{"formula": "Cu4Ag3", "sg": "No. 12", "xc": "r2SCAN", "E_f [eV atom⁻¹]": 0.08}
{"formula": "CsCuMo3O10", "sg": "Pnma", "xc": "r2SCAN+U", "E_f [eV atom⁻¹]": -1.87}